Computed values

1. orthorhombic CdCsDyTe₃ in Cmcm: r²SCAN+rVV10 shifted to the HSE06 gap refractive index along the a axis at 589 nm 2.91, n (E ∥ b, λ = 589 nm) 2.64, c-axis refractive index at 589 nm 2.89
2. Tl2SrSiO4 in Pmn21: r²SCAN+rVV10 shifted to the HSE06 gap refractive index along the a axis at 589 nm 2.25, n (E ∥ b, λ = 589 nm) 2.14, c-axis refractive index at 589 nm 2.18
3. monoclinic Ce₂HfN₆Sr₃ in C2/m: r²SCAN shifted to the HSE06 gap refractive index at 589 nm normal to the ab plane 3.21, n (E ∥ b, λ = 589 nm) 3.50, refractive index along the a axis at 589 nm 3.54
4. rhombohedral CaSe₂Sn in R3̄m: r²SCAN+rVV10 shifted to the HSE06 gap n(E ⊥ c) at 589 nm 3.49, c-axis refractive index at 589 nm 3.41
5. BiB2O4F in P32: r²SCAN shifted to the HSE06 gap n(E ⊥ c) at 589 nm 1.90, c-axis refractive index at 589 nm 1.94
6. trigonal AgBr₆MoNa in P3̄1c: r²SCAN+U+rVV10 shifted to the HSE06 gap n(E ⊥ c) at 589 nm 2.06, c-axis refractive index at 589 nm 1.48
7. Hf2RhHg3 in P4mm: PBEsol (remark: doubtful: two programs disagree under PBEsol) RI at 589 nm 3.315, extinction coefficient at 193 nm 1.964
8. monoclinic KO₅Rb₃Sb₂ in Cm: r²SCAN shifted to the HSE06 gap n(589 nm) at 19° from the a axis 1.76, n (E ∥ b, λ = 589 nm) 1.84, refractive index at 589 nm at 26° to the c axis 1.84